DFT results

We ran DFT-r2SCAN on Ba2CdF6 [P-3m1] and found that its mass density is 5.824 g/cm3, its average nearest-neighbor distance ⟨d$_{NN}$⟩ is 2.316 Å, its lattice parameter a is 6.160 Å, its unit-cell parameter c is 4.347 Å and its Cd-site bond length averaged over the 6 nearest neighbours is 2.212 Å.

When Hf$_{4}$NiGa [P4/mcc] is calculated with DFT-r2SCAN, the mass density is 12.5 g/cm3.

We ran DFT-r2SCAN on ScMg2Sn3 [Cmmm] and found that its mass density is 5.44 g/cm3.

When FeAlB [Pmma] is calculated with DFT-r2SCAN, the mass density is 5.34 g/cm3, the energy relative to the most stable decomposition products is 131 meV/atom, the atomization energy per atom is 4.96 eV per atom and the electronic DOS g(E$_{F}$) is 0.33 per eV per atom.